Simulation summary

compound  symmetry  method  DOS within ~0.2 eV of EF [states/eV per atom]
orthorhombic PdNi3B2  Fmm2  SCAN+rVV10  0.544